Formula  Space group  Case  Theory  Result
tetragonal RuNiLaGe2  I-4m2, tetragonal  -  r2SCAN+rVV10  density of states within about 0.2 eV of the Fermi level 0.509 states/eV per atom
tetragonal ZnCaSi  P4/nmm, tetragonal  -  PBEsol  density of states within about 0.2 eV of the Fermi level 0.193 states/eV per atom; shear modulus (Hill average) 41.29 GPa; Young's modulus (Hill average) 101.1 GPa; elastic constant C11 124.0 GPa; elastic constant C12 20.88 GPa; elastic constant C13 39.10 GPa
tetragonal Zn2As  P4/nmm, tetragonal  -  r2SCAN  density of states within about 0.2 eV of the Fermi level 0.304 states/eV per atom; Drude plasma energy (mean over directions) 6.705 eV; Drude plasma energy (in the basal plane) 7.007 eV; Drude plasma energy (along c) 6.057 eV; resistivity times mean free path, ρλ (mean over directions) 11.38 10⁻¹⁶ Ω m²; resistivity times mean free path, ρλ (in the basal plane) 10.75 10⁻¹⁶ Ω m²
monoclinic Pt2NbSe4Te2  Cm, monoclinic  under uniaxial strain of -1% in the [010] direction  r2SCAN+rVV10  density of states within about 0.2 eV of the Fermi level 0.457 states/eV per atom; energy relative to the unstrained cell 0.711 meV/atom; uniaxial stress, positive in tension -0.970 GPa